Computed values

tetragonal Cs₂NaAgF₆ [I4/mmm, #139] was studied in SCAN, where its unit cell volume (Z = 2) equals 346.7 Å³ and its volume per atom equals 17.33 Å³. trigonal Ga₃InN₄ [P3m1, #156] was studied in SevenNet-0+D3(BJ) (machine-learned potential), where its cell volume equals 100.2 Å³ and its number of atoms in the cell equals 8.